Computed values

CdInAsS in R3m, neutral As vacancy, As-rich; r2SCAN+rVV10; formation enthalpy: 2.45 eV
cubic Li2MgIr in P-43m; r2SCAN (remark: metallic, and in good metals electrons carry most of the heat); bulk-to-shear modulus ratio: 2.17; longitudinal sound velocity: 4.04 km/s; transverse sound velocity: 2.16 km/s; average sound speed v_avg: 2.41 km/s; Debye temperature: 294 K; κph,min: 0.78 W m-1 K-1
tetragonal Mn4Ni2Cu2N(100) surface in I4/mmm; r2SCAN; vacuum work function: 4.24 eV
Fe2P-type dipalladium silicide; r2SCAN; thermal pressure coefficient along the a axis at room temperature: 8.3 MPa/K; temperature derivative of thermal pressure in the b direction at room temperature: 8.3 MPa/K; ∂Pc/∂T at constant strain at room temperature: 6.8 MPa/K
trigonal MnPdIrO6 in P-31c; r2SCAN+U; density of states at the Fermi energy: 0.15 per eV per atom
orthorhombic ZrScRu in Pmmm; LDA (remark: doubtful: it includes the strain energy of another functional's geometry); E_f: -0.39 eV/atom
Y5HfN6 in C2/m; r2SCAN; elastic stiffness C44: 140 GPa; elastic stiffness C55: 141 GPa; elastic stiffness C66: 138 GPa; elastic stiffness C15: -2.8 GPa; elastic stiffness C25: 2.6 GPa; elastic stiffness C35: -0.6 GPa
monoclinic Ag4Au3Sn2 in C2/m; r2SCAN; L* value: 89; CIE a*: 0.00; b*: 6; CIELAB chroma: 6
orthorhombic HgZn2S3 in Fdd2, V_Hg; r2SCAN with HSE06 band edges; transition level (+2/0) above Ev: 0.46 eV; transition level (+2/0) below Ec: 1.65 eV; acceptor level (0/−1) above Ev: 0.73 eV; acceptor level (0/−1) below Ec: 1.38 eV; double acceptor level (−1/−2) above Ev: 0.82 eV; double acceptor level (−1/−2) below Ec: 1.29 eV
tetragonal SrRuIrSi2 in I-4m2; r2SCAN; average QTAIM charge of Sr: 1.40 e; average QTAIM charge of Ru: -0.86 e; average QTAIM charge of Ir: -1.71 e; average QTAIM charge of Si: 0.59 e
trigonal ordered Mg0.125Cd0.875Te in P3m1; HSE06 (remark: doubtful: it includes the strain energy of another functional's geometry); E_f: -0.65 eV/atom
hexagonal Ba3B2Cr3O12 in P-62m; r2SCAN; net magnetization: 0.30 Bohr magnetons per atom
orthorhombic CaSc4Te6 in Cmcm; r2SCAN+rVV10; Sc 3d orbital occupancy per atom: 1.8; scandium 3d band centre (filled states only, Fermi level at zero): -3.03 eV; Te 5s orbital occupancy per atom: 1.8; tellurium 5s band centre (filled states only, Fermi level at zero): -12.11 eV; Te 5p orbital occupancy per atom: 4.8; tellurium 5p band centre (filled states only, Fermi level at zero): -3.72 eV
Rb3CdH5 in I4/mcm, on the lattice of Cs3CdH5; r2SCAN; minimum optical phonon frequency ω_min at the Γ point (imaginary modes negative): 15.51 1/cm; mean high-frequency relative permittivity: 2.743; directionally averaged long-wavelength refractive index: 1.656; linear birefringence (e-ray index minus o-ray index): 0.025
triclinic YVSe2S2 in P-1; r2SCAN+rVV10; elastic stiffness C44: 8.3 GPa; elastic stiffness C55: 6.1 GPa; elastic stiffness C66: 11.2 GPa; elastic stiffness C14: 1.4 GPa; elastic stiffness C15: -3.8 GPa; elastic stiffness C16: -6.7 GPa
rhombohedral Ho5S4 in R-3m; r2SCAN (remark: 4f moments left out; the magnetic order is undecided); net magnetization: 0.00 Bohr magnetons per atom